| formula | symmetry | system | functional | result |
|---|---|---|---|---|
| (110)-oriented thortveitite-type Sc2Si2O7 surface | - | 15.4 Å film | GGA-PBE | average nearest-neighbor distance 1.721 Å; film thickness t from the outermost nuclear positions 14.46 Å; minimum distance between any two atoms 1.622 Å |
| tetragonal PtO2 | P4_2/mnm, No. 136 | on the lattice of SnO2 | GGA-PBEsol | average nearest-neighbor distance 2.063 Å; average of the 6 shortest interatomic distances from the Pt site 2.070 Å |
| rhombohedral C | R-3m, No. 166 | -3% biaxial strain in the (0001) plane, other dimensions held | rev-vdW-DF2 | average nearest-neighbor distance 1.380 Å; smallest first-neighbour distance of carbon 1.380 Å; longest C–X distance (X = first-shell neighbor) 1.380 Å |
| rhombohedral ordered In0.5Al0.5Sb | R3m, No. 160 | on the lattice of GaAlSb2 | GGA-PBEsol | average nearest-neighbor distance 2.624 Å; average of the 4 shortest interatomic distances from the In site 2.710 Å |